r2SCAN+rVV10 predicts that C13H13F3O3S [Cc] has an energy above hull of 268 meV/atom, a cohesive energy of 4.78 eV/atom and a density of 1.53 g/cm³. r²SCAN gives tetragonal Na$_{2}$CaP$_{4}$O$_{12}$ [#125] an electron density of states mass of 0.52 m_e, an effective density of conduction states at 300 K of 9.3e+18 per cm³, a distance to the next conduction band of 1.33 eV, a hole mass of 2.1 m_e, a hole density of states mass of 1.9 m_e and an effective density of valence states at 300 K of 6.5e+19 per cm³. r²SCAN gives β-LaNi$_{5}$H$_{7}$ a log moment slope with log volume of 1.57 and a hydrostatic bulk modulus of 133 GPa. r²SCAN gives tetragonal MgRh$_{4}$Ge$_{6}$ [#121] a volume of 17 Å³/atom.